First-principles data

MgCuGa2 (Cmcm, no. 63) | DFT-r2SCAN | states at the Fermi level 0.19 per eV per atom